DFT results

ClCoS (space group C2/m, monoclinic) by DD-RSH-CAM → calculated minimum vertical band gap 3.051 eV
Fe9Si (space group P4/mmm) by r²SCAN (remark: the magnetic order is undecided) → magnetization M 2.28 μ_B/atom
Pb2HfSnO6 (space group P4/mmm) by SevenNet-l3i5 (machine-learned potential) → atomic volume 14.2 Å³ per atom
NaMo6Cl13 (space group P-1) by r²SCAN+U+rVV10 shifted to the HSE06 gap → direct-transition absorption onset at α = 1 × 10⁴ cm⁻¹ 3.62 eV, calculated absorption onset relative to the band gap 0.06 eV, direct-transition absorption onset at α = 10 × 10⁴ cm⁻¹ 3.69 eV, coefficient of direct absorption for 589 nm light 0.00 per μm, ideal solar cell efficiency η (thickness L = 0.5 μm, direct absorption) 0.8 %
CrInN<sub>11</sub>OSn<sub>3</sub>Zn<sub>7</sub> (space group Pmn2<sub>1</sub>, orthorhombic) by r²SCAN → atomic volume 12.8 Å³ per atom
Cs<sub>2</sub>SnZn (space group Cmcm, orthorhombic) by r²SCAN shifted to the HSE06 gap → calculated absorption onset relative to the band gap 0.07 eV, direct-transition absorption onset at α = 10 × 10⁴ cm⁻¹ 1.49 eV, coefficient of direct absorption for 589 nm light 45 per μm, ideal solar cell efficiency η (thickness L = 0.5 μm, direct absorption) 29.6 %
Ruddlesden–Popper LaLiO<sub>4</sub>Ti by r²SCAN → dE_g/dP 22.0 meV/GPa, calculated derivative of the band gap with respect to ln V -2.67 eV, calculated a<sub>V</sub> (lowest direct gap) -2.80 eV, bulk modulus (K) 122 GPa
Cu<sub>2</sub>InLa<sub>2</sub>Pd<sub>5</sub> (space group P4/mbm, tetragonal) by r²SCAN → ⟨V<sub>Bader</sub>⟩(La) 20.0 Å^3, ⟨V<sub>Bader</sub>⟩(Pd) 19.6 Å^3, ⟨V<sub>Bader</sub>⟩(Cu) 12.6 Å^3, ⟨V<sub>Bader</sub>⟩(In) 19.4 Å^3
Hf<sub>3</sub>S<sub>8</sub>Zr (space group R-3m, rhombohedral), substitutional Nb on the Zr site (Nb<sub>Zr</sub>), in the growth limit that most favours this defect by r²SCAN+rVV10 with HSE06 band edges (remark: further charges may be stable) → ΔE<sub>f</sub>(q = +1) with the Fermi energy at the VBM -0.38 eV, ΔE<sub>f</sub>(q = 0) with the Fermi energy at the VBM 0.71 eV, ΔE<sub>f</sub>(q = -1) with the Fermi energy at the VBM 2.31 eV, ΔE<sub>f</sub>(q = -2) with the Fermi energy at the VBM 4.22 eV
Al4N3P (space group Pm) by GGA-PBEsol → effective mass of electrons 0.25 m₀
Ti4CoRh (space group P4/mmm) by r²SCAN → Ti 3d projected DOS at the Fermi level (states/eV per Ti atom) 0.60, Co 3d projected DOS at the Fermi level (states/eV per Co atom) 0.30, Rh 4d projected DOS at the Fermi level (states/eV per Rh atom) 0.24
Al<sub>2</sub>AsInP<sub>2</sub> (space group I-4m2, tetragonal) by GGA-PBEsol → enthalpy of formation -0.40 eV/atom
Bi<sub>2</sub>La<sub>4</sub>O<sub>3</sub>(211) slab (space group P4<sub>2</sub>/nnm, tetragonal) by r²SCAN+rVV10 → surface energy σ 0.93 J m-2
AsCuLi<sub>2</sub> (space group P-3m1, trigonal), substitutional Na on the Li site (Na<sub>Li</sub>), on 1 of 36 sublattice sites by r²SCAN → a 4.162 Å, c-axis length 7.976 Å, average distance from the dopant site to its 11 nearest neighbors 2.828 Å, volumetric strain based on volume per atom 1.000 %
C<sub>4</sub>Cr<sub>4</sub>N<sub>2</sub>NbTa (space group Imm2, orthorhombic) by rMS-RPBEl → mean density of states in a window of roughly ±0.4 eV centred on E<sub>F</sub> 0.340 states/eV per atom, ΔH<sub>mix</sub> relative to NbCr<sub>2</sub>C<sub>2</sub>N (Amm2) and TaCr<sub>2</sub>C<sub>2</sub>N (Amm2) 0.238 meV/atom
KS<sub>4</sub>Sn (space group P2<sub>1</sub>/c, monoclinic) by r²SCAN+rVV10 → energy above the convex hull 0.0 meV/atom, cohesive energy of the solid 3.48 eV/atom, theoretical density 2.97 g/cm3, E<sub>form</sub> (SOC) -0.700 eV/atom [experiment: density 2.95 g/cm³ (monoclinic, calculated from the measured cell, X-ray)]